Simulation summary

Calculations on trigonal Al3PSb2 in P3m1 with vdW-DF-C09 yield an energy of formation of -0.22 eV/atom.
With r²SCAN+rVV10, we obtain for hexagonal RbRhSn3 in P6_3/mmc an energy of formation of -0.25 eV/atom.
With PET-OMat-S (machine-learned potential), we obtain for rhombohedral CaGeN2 in R-3m an energy of formation of -0.26 eV/atom.
Calculations on TiRuGe in P4/nmm with DFT-PBE yield an energy of formation of -0.52 eV/atom.
With DFT-r2SCAN, we obtain for hexagonal Fe3Ge2As in P6/mmm an energy of formation of -0.01 eV/atom.
Calculations on tetragonal In2AlP2Sb in I-4m2 with DFT-PBEsol yield an energy of formation of -0.20 eV/atom.
With r²SCAN+rVV10, we obtain for rhombohedral LiYS2 in R-3m an energy of formation of -2.19 eV/atom.
With DFT-HSE06, we obtain for tetragonal Li7Ag2As3 in I-4m2 an energy of formation of -0.61 eV/atom.
Calculations on YRu in Pm-3m with DFT-r2SCAN yield an energy of formation of -0.29 eV/atom.
With DFT-r2SCAN, we obtain for hexagonal Nb2SiAs in P6_3/mmc an energy of formation of -0.54 eV/atom.
With r²SCAN+rVV10, we obtain for tetragonal UMn2N in P4/nmm an energy of formation of -0.66 eV/atom.
With r²SCAN+U, we obtain for monoclinic NiVO3 in Cc an energy of formation of -1.94 eV/atom.
Calculations on LuUO4 in R-3m with r²SCAN+rVV10 yield an energy of formation of -3.79 eV/atom.
With r²SCAN+rVV10, we obtain for orthorhombic bismuth selenide in Imm2 an energy of formation of -0.36 eV/atom. Experimentally, Bi2Se3 (R-3m) has a formation enthalpy of -33.5 kcal/mol (298 K, high-temperature calorimetry).
With DFT-PBE, we obtain for hexagonal CePtSb in P6_3mc an energy of formation of -1.05 eV/atom.
With MACE-MPA-0 (machine-learned potential), we obtain for L10 NiCu in P4/mmm an energy of formation of 0.05 eV/atom.